DFT results

Crystal, Symmetry, Theory, Result
HfCrN2, P-3m1, r2SCAN meta-GGA, volume of the unit cell 42.36 Å³; number of atoms in the cell 4
WMoS2Se2, Cm, PBE+D3(BJ), volume of the unit cell 445.6 Å³; number of formula units Z 4; volume per atom 18.57 Å³
Ni2Al3, I4/mmm, mBEEF, volume of the unit cell (Z = 2) 124.0 Å³; volume per atom 12.40 Å³
CoRh3Ir12, P4/mmm, r2SCAN meta-GGA, volume of the unit cell (16 atoms) 223.0 Å³